Simulation summary

barium silver indium selenide (BaAgInSe3) (P21/m, #11), holes by r2SCAN with spin–orbit coupling (remark: The undoped crystal's own electrons and holes change the coefficient by 10 μV/K or more up to 10¹⁸ per cm³ at 900 K, and the second set's often at heavier doping and lower temperature too. Those values hang on the gap, and on giving electrons and holes the same relaxation time. r2SCAN usually makes a gap too narrow. HSE06 gives these bands a gap of 1.30 eV) => maximum power factor divided by relaxation time at 300 K 7.5 ×10¹⁰ W/(m K² s), maximum power factor divided by relaxation time at 600 K 13 ×10¹⁰ W/(m K² s), maximum power factor divided by relaxation time at 900 K 16 ×10¹⁰ W/(m K² s)
potassium copper arsenide (K3Cu3As2) (R-3m, #166), holes by r2SCAN with spin–orbit coupling (remark: The undoped crystal's own electrons and holes change the coefficient by 10 μV/K or more up to 10¹⁸ per cm³ at 900 K, and the second set's often at heavier doping and lower temperature too. Those values hang on the gap, and on giving electrons and holes the same relaxation time. r2SCAN usually makes a gap too narrow. HSE06 gives these bands a gap of 2.04 eV) => maximum power factor divided by relaxation time at 300 K 19 ×10¹⁰ W/(m K² s), maximum power factor divided by relaxation time at 600 K 36 ×10¹⁰ W/(m K² s), maximum power factor divided by relaxation time at 900 K 41 ×10¹⁰ W/(m K² s)
indium aluminum oxide (InAlO3) (P63/mmc, #194), conduction-band electrons by HSE06 with spin–orbit coupling => maximum power factor divided by relaxation time at 300 K 2.2 ×10¹⁰ W/(m K² s), maximum power factor divided by relaxation time at 600 K 6.2 ×10¹⁰ W/(m K² s), maximum power factor divided by relaxation time at 900 K 12 ×10¹⁰ W/(m K² s)